Crystal; Symmetry; Functional; Result
orthorhombic SmRhZn; Pnma; DFT-r2SCAN; "average partial charge on samarium by Bader partitioning 1.45 e; average partial charge on rhodium by Bader partitioning -1.36 e; average partial charge on zinc by Bader partitioning -0.09 e"
monoclinic Rh₄SnGe₃; Pm; DFT-r2SCAN; "average partial charge on rhodium by Bader partitioning -0.48 e; average partial charge on tin by Bader partitioning 0.72 e; average partial charge on germanium by Bader partitioning 0.40 e"
triclinic C₁₈H₁₂Fe₂O₇S; P1̄; r²SCAN+rVV10; "average partial charge on iron by Bader partitioning 0.84 e; average partial charge on hydrogen by Bader partitioning 0.07 e; average partial charge on carbon by Bader partitioning 0.33 e; average partial charge on oxygen by Bader partitioning -1.19 e; average partial charge on sulfur by Bader partitioning -0.22 e"
orthorhombic AgNb₁₄O₃₆; Immm; DFT-r2SCAN; "average partial charge on silver by Bader partitioning 0.94 e; average partial charge on niobium by Bader partitioning 2.88 e; average partial charge on oxygen by Bader partitioning -1.15 e"
rhombohedral Cs₂YCd₃F₁₂; R3̄m; DFT-r2SCAN; "average partial charge on cesium by Bader partitioning 0.96 e; average partial charge on yttrium by Bader partitioning 2.38 e; average partial charge on cadmium by Bader partitioning 1.58 e; average partial charge on fluorine by Bader partitioning -0.75 e"
monoclinic Rb₅Cr₂S₆; C2/c; r²SCAN+rVV10; "average partial charge on rubidium by Bader partitioning 0.82 e; average partial charge on chromium by Bader partitioning 1.34 e; average partial charge on sulfur by Bader partitioning -1.13 e"
tetragonal La₁₂AgIn₃; P4/mmm; DFT-r2SCAN; "average partial charge on lanthanum by Bader partitioning 0.56 e; average partial charge on silver by Bader partitioning -1.53 e; average partial charge on indium by Bader partitioning -1.72 e"
langasite Ba₃Fe₃TaSi₂O₁₄; -; r²SCAN+U; "average partial charge on barium by Bader partitioning 1.66 e; average partial charge on iron by Bader partitioning 1.88 e; average partial charge on tantalum by Bader partitioning 3.04 e; average partial charge on silicon by Bader partitioning 3.30 e; average partial charge on oxygen by Bader partitioning -1.45 e"
AuScSe2; R-3m; r²SCAN+rVV10; "average partial charge on gold by Bader partitioning 0.08 e; average partial charge on scandium by Bader partitioning 1.80 e; average partial charge on selenium by Bader partitioning -0.94 e"
tetragonal TiIrPdGa; I4̄m2; DFT-r2SCAN; "average partial charge on titanium by Bader partitioning 1.53 e; average partial charge on iridium by Bader partitioning -1.30 e; average partial charge on palladium by Bader partitioning -0.63 e; average partial charge on gallium by Bader partitioning 0.40 e"
hexagonal NbZn₂; P6₃/mmc; DFT-r2SCAN; "average partial charge on niobium by Bader partitioning 0.68 e; average partial charge on zinc by Bader partitioning -0.34 e"
monoclinic BaCaWF₇; P2₁/c; r²SCAN+U; "average partial charge on barium by Bader partitioning 1.76 e; average partial charge on calcium by Bader partitioning 1.69 e; average partial charge on tungsten by Bader partitioning 2.19 e; average partial charge on fluorine by Bader partitioning -0.81 e"
Ti₃AuC₂ MAX phase; -; DFT-r2SCAN; "average partial charge on titanium by Bader partitioning 1.66 e; average partial charge on gold by Bader partitioning -1.10 e; average partial charge on carbon by Bader partitioning -1.94 e"
tetragonal GaNbO₄ (gallium orthoniobate); I4̄; r²SCAN+rVV10; "average partial charge on gallium by Bader partitioning 2.04 e; average partial charge on niobium by Bader partitioning 2.80 e; average partial charge on oxygen by Bader partitioning -1.21 e"
trigonal Sr₂ZnCoO₂S₂; P3m1; DFT-r2SCAN; "average partial charge on strontium by Bader partitioning 1.57 e; average partial charge on zinc by Bader partitioning 1.03 e; average partial charge on cobalt by Bader partitioning 0.99 e; average partial charge on oxygen by Bader partitioning -1.39 e; average partial charge on sulfur by Bader partitioning -1.18 e"
orthorhombic V₁₅Mn; Cmmm; DFT-r2SCAN; "average partial charge on vanadium by Bader partitioning 0.07 e; average partial charge on manganese by Bader partitioning -1.01 e"
orthorhombic PbIn₄S₇; Pmn2₁; r²SCAN+rVV10; "average partial charge on lead by Bader partitioning 1.11 e; average partial charge on indium by Bader partitioning 1.33 e; average partial charge on sulfur by Bader partitioning -0.92 e"
BiGaO3; R3c; DFT-r2SCAN; "average partial charge on bismuth by Bader partitioning 1.95 e; average partial charge on gallium by Bader partitioning 2.00 e; average partial charge on oxygen by Bader partitioning -1.32 e"
monoclinic Cs₂CeBi₂Se₆; C2/m; r²SCAN+rVV10; "average partial charge on cesium by Bader partitioning 0.80 e; average partial charge on cerium by Bader partitioning 1.85 e; average partial charge on bismuth by Bader partitioning 1.19 e; average partial charge on selenium by Bader partitioning -0.97 e"
tetragonal La₅Pd₂In₁₉; P4/mmm; DFT-r2SCAN; "average partial charge on lanthanum by Bader partitioning 1.24 e; average partial charge on palladium by Bader partitioning -0.88 e; average partial charge on indium by Bader partitioning -0.23 e"
orthorhombic Y₃IrO₇; Cmcm; DFT-r2SCAN; "average partial charge on yttrium by Bader partitioning 2.25 e; average partial charge on iridium by Bader partitioning 2.09 e; average partial charge on oxygen by Bader partitioning -1.27 e"
rhombohedral BaMg₂Au₂Sn₂; R3̄m; DFT-r2SCAN; "average partial charge on barium by Bader partitioning 1.27 e; average partial charge on magnesium by Bader partitioning 1.57 e; average partial charge on gold by Bader partitioning -1.51 e; average partial charge on tin by Bader partitioning -0.69 e"
orthorhombic Sr₃In₄; Immm; DFT-r2SCAN; "average partial charge on strontium by Bader partitioning 1.32 e; average partial charge on indium by Bader partitioning -0.99 e"
C26H36N2O4; P-1; r²SCAN+rVV10; "average partial charge on carbon by Bader partitioning 0.20 e; average partial charge on hydrogen by Bader partitioning 0.06 e; average partial charge on oxygen by Bader partitioning -1.18 e; average partial charge on nitrogen by Bader partitioning -1.29 e"
orthorhombic Ta₂NbRh; Ama2; DFT-r2SCAN; "average partial charge on tantalum by Bader partitioning 0.58 e; average partial charge on niobium by Bader partitioning 0.66 e; average partial charge on rhodium by Bader partitioning -1.82 e"
triclinic C₁₂H₁₇NO₃; P1̄; r²SCAN+rVV10; "average partial charge on carbon by Bader partitioning 0.30 e; average partial charge on hydrogen by Bader partitioning 0.08 e; average partial charge on oxygen by Bader partitioning -1.21 e; average partial charge on nitrogen by Bader partitioning -1.35 e"
NaInGeS4; Cmcm; r²SCAN+rVV10; "average partial charge on sodium by Bader partitioning 0.86 e; average partial charge on indium by Bader partitioning 1.37 e; average partial charge on germanium by Bader partitioning 1.47 e; average partial charge on sulfur by Bader partitioning -0.93 e"
monoclinic Y₂IrZn; P2₁/m; DFT-r2SCAN; "average partial charge on yttrium by Bader partitioning 1.59 e; average partial charge on iridium by Bader partitioning -2.35 e; average partial charge on zinc by Bader partitioning -0.83 e"
tetragonal Y₂MgIn; P4/mmm; DFT-r2SCAN; "average partial charge on yttrium by Bader partitioning 1.25 e; average partial charge on magnesium by Bader partitioning -0.67 e; average partial charge on indium by Bader partitioning -1.83 e"
La4Ni2GaGe4; C2/m; DFT-r2SCAN; "average partial charge on lanthanum by Bader partitioning 1.38 e; average partial charge on nickel by Bader partitioning -0.55 e; average partial charge on gallium by Bader partitioning -0.78 e; average partial charge on germanium by Bader partitioning -0.91 e"
orthorhombic AcSi₃N₅; P2₁2₁2₁; DFT-r2SCAN; "average partial charge on actinium by Bader partitioning 2.20 e; average partial charge on silicon by Bader partitioning 3.18 e; average partial charge on nitrogen by Bader partitioning -2.35 e"
hexagonal Rb₂NaBi; P6₃/mmc; r²SCAN+rVV10; "average partial charge on rubidium by Bader partitioning 0.67 e; average partial charge on sodium by Bader partitioning 0.74 e; average partial charge on bismuth by Bader partitioning -2.08 e"